Crystal & Space group & Method & Remark & Result \\
\hline
MgGa4Se7 & Imm2 & r2SCAN & - & net magnetic moment per formula unit 0.00 μB \\
Ga₂Zn₃Mn₂ & Pnma & PBE & another spin order may be lower & net moment 5.40 μB/formula unit \\
IrSiS & P2₁/c & r2SCAN & - & total spin moment 0.00 μB/formula unit \\
AgBiS₂ (silver bismuth sulphide) & Pnnm & r2SCAN+D4 & - & net moment 0.00 μB/formula unit \\
KGaAs & P-6m2 & r2SCAN & - & net moment 0.00 μB per formula unit \\
ZnMnIn₂F₆ & Fm-3m & HSEsol & other calculations of this phase find no net moment & net magnetic moment 5.0 μB/formula unit \\
Cs₂MnCl₄ (dicesium manganese tetrachloride) & I4/mmm & r2SCAN+U+rVV10 & - & magnetic moment 0.00 μB/formula unit \\
Ga₄Mo & Cmmm & r2SCAN & the magnetic order is undecided & magnetic moment per formula unit 0.00 μB \\
SnZn₂Cs₄GeTe₈ & F222 & r2SCAN+rVV10 & - & total spin moment 0.00 μB per formula unit \\
Co₂La₂O₃S₂ & I4/mmm & mBEEF & not the ground state & net magnetic moment 6.00 μB per formula unit \\
ReNF & P2₁/c & PBE & - & net moment 0.00 μB per formula unit \\
ZrCuSiAs-type LaMnAsO & P4/nmm & r2SCAN & - & total magnetic moment 0.00 μB per formula unit \\
NaCd2InTe4 & I-42m & HSE06 & - & magnetic moment 0.00 μB per formula unit \\
Hg₅TeS₄ & I-4m2 & r2SCAN+rVV10 & - & net moment per formula unit 0.00 μB \\
CrFeNaO₅ & C2/c & r2SCAN & - & net magnetic moment per formula unit 0.00 μB \\
Nb4NiP & P4/mcc & PBE & - & total spin moment per formula unit 0.00 μB \\
Sb₄As₃ & R-3m & r2SCAN+D4 & - & net magnetic moment 0.00 μB per formula unit \\
Cu2Fe2Nb2O9 & P-3c1 & r2SCAN & - & net magnetic moment 0.00 μB/formula unit \\
cubic calcium ruthenium trioxide & - & PBEsol & not the ground state; doubtful & total spin moment 1.44 μB per formula unit \\
Ti₃HfN & C2/m & r2SCAN & - & net moment per formula unit 0.00 μB \\
NiCo₂Si & I-4m2 & r2SCAN & - & total magnetic moment 2.70 μB per formula unit \\
Sc2NbC2 & C2/c & r2SCAN & - & net moment 0.00 μB per formula unit \\
Cu₂SeI & P-3m1 & r2SCAN & - & magnetic moment 0.00 μB/formula unit \\
Pt₃NiLaB & P6/mmm & r2SCAN & - & net moment per formula unit 0.00 μB \\
In₃CaGe₄ & Pc & r2SCAN & - & net moment per formula unit 0.00 μB \\
Ag2Cd2InV3O12 & Cc & r2SCAN & - & total magnetic moment 0.00 μB per formula unit \\
LiAu (lithium auride) & F-43m & PBE & - & net magnetic moment 0.00 μB/formula unit \\
PtCu₂Y₂Ba₃O₁₀ & C2/m & r2SCAN & - & magnetic moment 0.00 μB per formula unit \\
LiMgSi & F-43m & PBEsol & - & magnetic moment 0.00 μB per formula unit \\
NbAgSe₂ & P6₃mc & r2SCAN+D4 & - & total spin moment 0.00 μB/formula unit \\
Ta₆LiO₁₅ & Pmc2₁ & HSE06 & - & net moment 0.00 μB per formula unit \\
WSi₂As₂P₂ & R3m & r2SCAN+rVV10 & - & total magnetic moment 0.00 μB per formula unit \\